With DFT-r2SCAN, we obtain for Ba<sub>2</sub>Pd<sub>4</sub>CuGe<sub>3</sub> (P-4m2, No. 115) a d<sub>NN</sub>(Pd–Ge) of 2.55 Å, a d<sub>NN</sub>(Pd–Cu) of 2.58 Å and a d<sub>NN</sub>(Ba–Cu) of 3.38 Å.